Simulation summary

Within r²SCAN, cubic NeK$_{3}$Sb [Pm$\bar{3}$m, cubic] is found to have a conventional cell volume of 168.6 Å³, a number of formula units Z of 1 and a volume per atom of 33.71 Å³. trigonal CsKPbF$_{6}$ [P3m1, trigonal] was studied in SevenNet-0 (machine-learned potential), where its conventional cell volume equals 179.1 Å³ and its number of atoms in the cell equals 9. rhombohedral Hg$_{5}$S$_{2}$SeTe$_{2}$ [R3m, rhombohedral] was studied in r2SCAN+D3(BJ)-ATM, where its conventional cell volume (hexagonal axes, 30 atoms) equals 899.3 Å³. trigonal BaInSn [P3m1, trigonal] was studied in r²SCAN, where its conventional cell volume equals 106.8 Å³, its number of formula units Z equals 1 and its volume per atom equals 35.61 Å³. Within r²SCAN, ThNi2P2 [I4/mmm] is found to have a conventional cell volume of 154.3 Å³ and a number of formula units Z of 2. rhombohedral CaPdBi$_{2}$O$_{6}$ [R3, rhombohedral] was studied in PBEsol, where its conventional cell volume (hexagonal axes) equals 415.0 Å³ and its number of atoms in the cell equals 30. tetragonal MgLaCoAl$_{2}$ [P4/mmm, tetragonal] was studied in r²SCAN, where its conventional cell volume (Z = 1) equals 99.59 Å³. spherocobaltite (cobaltous carbonate) was studied in r2SCAN+U, at 300 K with vibrations, where its conventional cell volume (hexagonal axes) equals 285.0 Å³ and its number of formula units Z equals 6. monoclinic Mg$_{2}$Zn$_{2}$SeTe$_{3}$ [Cm, monoclinic] was studied in PBEsol, where its conventional cell volume equals 461.6 Å³ and its number of atoms in the cell equals 16. tetragonal Mn$_{5}$Co$_{4}$Pd [P4/mmm, tetragonal] was studied in PBEsol, where its conventional cell volume (Z = 1) equals 117.7 Å³ and its volume per atom equals 11.77 Å³. Within PET-OMat-S (machine-learned potential), orthorhombic AlBN$_{2}$ [Pmc2$_{1}$, orthorhombic] is found to have a conventional cell volume (Z = 2) of 65.47 Å³ and a volume per atom of 8.184 Å³. orthorhombic RuCuAl [Imma, orthorhombic] was studied in PET-OMat-S (machine-learned potential), where its conventional cell volume (12 atoms) equals 170.5 Å³ and its volume per atom equals 14.21 Å³.